Computed values

Within r2SCAN+rVV10, AlP3O6F6 (#167) is found to have a cell volume V (hexagonal axes) of 1506 Å³, a number of formula units Z of 6 and a volume per atom of 15.69 Å³.
intermetallic HfZrCo4 (#216) was studied in r2SCAN meta-GGA, where its volume of the conventional unit cell equals 331.2 Å³, its number of formula units Z equals 4 and its volume per atom equals 13.80 Å³.